Calculated properties

Calculations on Ti₄NbRu₅ in P4/mmm with DFT (r2SCAN) yield a shear modulus of 108 GPa, an elastic modulus of 282 GPa, a Poisson's ratio (μ) of 0.30, a calculated density of 8.94 g/cm^3, a hydrostatic bulk modulus of 235 GPa and a universal anisotropy of 0.19.
With hybrid DFT (HSE06), we obtain for AgAl₅Se₈ in C2 a calculated minimum direct energy gap of 2.19 eV and a calculated band-gap energy (incl. SOC) of 2.16 eV.
Calculations on PNi2GaO6 in R3 with DFT-PBEsol (remark: doubtful) yield an electron effective mass of 3.01 m₀.
With r2SCAN with HSE06's shift, we obtain for amorphous SiN₀.₃₅₁ (density 2.458 g/cm³) (remark: a learned potential made the glass; this method failed a lab check: refractive index) a n at 633 nm of 3.591.
Calculations on BaAg₂GeSe₂S₂ in C2 with r2SCAN+rVV10 shifted to the HSE06 gap yield a refractive index in the long-wavelength limit of 2.53, an electronic contribution to the dielectric constant of 6.43, a n(589 nm) of 2.74, a long-wavelength birefringence of 0.159, a 589 nm birefringence of 0.222 and a direct optical absorption onset E_onset at 1 μm⁻¹ of 2.59 eV.
Calculations on Ba replacing K in K₆Si₂O₇ in P2₁/c (4e site, x = 0.29, y = 0.53, z = 0.05, in the growth limit that most favours the defect) with r2SCAN with HSE06 band edges (remark: further charges may be stable) yield a formation energy at the VBM for charge state +1 of -3.14 eV and a formation energy at the VBM for charge state 0 of 1.97 eV.
With DFT (r2SCAN), we obtain for NdPdGa in Pnma a plasma frequency ωp of 3.22 eV, an RMS Fermi velocity of 3.76 ×10⁵ m/s, an interconnect figure of merit ρλ of 19.4 ×10⁻¹⁶ Ω m², a minimum plasma energy ħω_p of 2.75 eV, a maximum plasma energy ħω_p of 3.53 eV and a best-axis ρλ of 16.3 ×10⁻¹⁶ Ω m².
Calculations on La2Hf2O5Te2 in I4/mmm (at 600 K) with r2SCAN+rVV10 yield a third- to second-order force ratio F3/F2 in percent at classical thermal displacements of 22, a percentage share of four-phonon interactions in the scattering of heat-conducting phonons of 13 and a percentage of lattice thermal conductivity from wave-like tunnelling of 8.
Calculations on MgAm₂(BO₃)₂ in C2/m with DFT (r2SCAN) yield an EFG Vzz (Mg) of 1.14 ×10²¹ V/m², an asymmetry parameter η of the Mg EFG tensor of 0.51, a modulus of the magnesium nuclear quadrupole coupling e²Qq/h of 5.49 MHz, a frequency of the uppermost Mg NQR line of 1.57 MHz, an EFG Vzz (B) of 2.59 ×10²¹ V/m² and an asymmetry parameter η of the B EFG tensor of 0.07.
With DFT (r2SCAN), we obtain for Er3Ni6Al2 in Im-3m an interband part of Im ε(ω) at a photon energy of 3 eV of 9.6 and an interband part of Im ε(ω) at a photon energy of 5 eV of 6.3.
Calculations on alpha-BaZn₂As₂ with DFT (r2SCAN) yield an energy above the convex hull of 0.0 meV per atom, a cohesive energy of the solid of 2.98 eV/atom and a calculated density of 5.99 g/cm^3.
With r2SCAN+rVV10, we obtain for Tl₃NdPm₂S₆ in C2/m (remark: 4f levels left out) a calculated minimum direct energy gap of 2.33 eV, a calculated band-gap energy (incl. SOC) of 1.74 eV and a calculated smallest same-k valence-to-conduction gap with SOC of 2.15 eV.
With r2SCAN+U, we obtain for Ca₃Ni₃PdO₈ in R-3m (at T = 300 K) a lattice thermal conductivity of 9.5 W m⁻¹ K⁻¹, a κ_lat without phonon-isotope scattering of 9.6 W m⁻¹ K⁻¹, a lattice thermal conductivity at a crystallite size of 100 nm of 5.8 W m⁻¹ K⁻¹, a thermal diffusivity α (lattice only) of 3.4 mm²/s, a CV per unit volume of 2.82 MJ/(m³ K) and a specific-heat-weighted anharmonic phonon linewidth in percent of frequency of 1.7.
Calculations on RbAg₃TiSe₄ in P-43m with r2SCAN+rVV10 yield a calculated minimum direct energy gap of 1.97 eV.
With DFT (r2SCAN), we obtain for Pt2Sn5 in R-3m a worst-axis resistivity scaling figure of merit ρ0 × λ of 17.2 ×10⁻¹⁶ Ω m².
Calculations on vacancy-assisted diffusion of substitutional Zn on Ga sites in β-gallium sesquioxide (charge state -4) with DFT (r2SCAN) (remark: The guest and the vacancy have formal charges of one sign, so they may repel, and be kept together only by the definition) yield a [0 0 1] migration barrier of 2.06 eV, an energy of the highest saddle point for an impurity jump of 1.14 eV, an upper-bound migration energy Em parallel to the (1 0 0) plane of 2.26 eV and an upper bound for the barrier height of long-range 3-D migration of 2.28 eV.